Within r2SCAN meta-GGA, Zr2Rh5Ge [Pbam] is found to have an interband ε2 (3 eV) of 23 and an interband ε2 (5 eV) of 12.

CaLaRh$_2$Ga$_4$ [Amm2] was studied in r2SCAN meta-GGA, where its interband ε2 (3 eV) equals 13 and its interband ε2 (5 eV) equals 6.4.

Within r²SCAN+rVV10, La$_8$Sb$_3$Te$_4$Se [R$\bar{3}$m] is found to have an interband ε2 (0.5 eV) of 12, an interband ε2 (0.75 eV) of 3.1, an interband ε2 (1 eV) of 1.4, an interband ε2 (1.25 eV) of 1.1, an interband ε2 (1.5 eV) of 1.6 and an interband ε2 (2 eV) of 4.3.

Tb$_3$Ni$_{13}$B$_2$ [P6/mmm] was studied in r2SCAN meta-GGA, where its interband ε2 (0.5 eV) equals 98, its interband ε2 (0.75 eV) equals 71, its interband ε2 (1 eV) equals 54, its interband ε2 (1.25 eV) equals 36, its interband ε2 (1.5 eV) equals 28 and its interband ε2 (2 eV) equals 24.